tetragonal Sn2Ti in I4/mcm, tetragonal by r2SCAN -> calculated bandgap energy 0.0 eV
triclinic C18H20CuN6O10 in P-1, triclinic by r²SCAN+rVV10 -> E_above_hull 226 meV/atom, cohesion energy 4.89 eV per atom, D_calc 1.74 g/cm³
hexagonal Al9Ga3SrO19 in P63/mmc, hexagonal by r2SCAN -> band center of the strongest IR absorption 594 cm⁻¹, intensity of the strongest infrared line 3934 km/mol, total IR intensity 24301 km/mol, highest polar longitudinal optical phonon frequency 867 cm⁻¹
orthorhombic Ni4DySi in Cmmm, orthorhombic by r2SCAN -> C11 261 GPa, C12 105 GPa, C13 115 GPa, C22 289 GPa, C23 119 GPa, C33 326 GPa
Al2SnSe4 in I4/m by r²SCAN+rVV10 shifted to the HSE06 gap -> refractive index for 589 nm light polarised normal to the c axis 2.94, refractive index n_c at 589 nm 2.90
tetragonal AlFeLi2O4 in I-4, tetragonal by r²SCAN+U -> D_calc 3.15 g/cm³, energy relative to competing phases 54 meV/atom
monoclinic Na2(HPO3F)2·5H2O in C2/c, monoclinic by HSE06 -> calculated bandgap energy 7.3 eV
Ag5GaAl2 in Immm by r2SCAN -> electronic density of states at the Fermi level N(E_F) 0.28 per eV per atom